Simulation summary

Compound  Symmetry  Functional  Result
MoGeSi  P4/mmm  LAK  cell volume (Z = 2) 87.02 Å³
Ti3Cu2Ga intermetallic  Fd-3m  r²SCAN  cell volume 1430 Å³; number of atoms in the cell 96; volume per atom 14.90 Å³
In2Al2N3Sb  Pmm2  HSE  cell volume 144.2 Å³; number of formula units Z 1; volume per atom 18.03 Å³
ordered Mg0.25Cd0.75Se  P-43m  r²SCAN+D3(BJ)-ATM  cell volume (8 atoms) 222.6 Å³
LaAgZnAl2  I-4m2  GGA-PBEsol  cell volume (10 atoms) 202.8 Å³; volume per atom 20.28 Å³
MoPt2  Immm  DFT-LDA  cell volume 87.73 Å³; number of atoms in the cell 6; volume per atom 14.62 Å³
manganese nitride (Mn6N)  P-31m  GGA-PBEsol  cell volume 67.97 Å³; number of atoms in the cell 7; volume per atom 9.711 Å³
hafnium zirconium iodide (HfZrI8)  P2  PBE+D3(BJ)  cell volume 397.2 Å³; number of formula units Z 1